First-principles data

Fe₂ZnAl [No. 123] by r2SCAN => logarithmic derivative of the magnetic moment with respect to volume 0.70, hydrostatic bulk modulus 137 GPa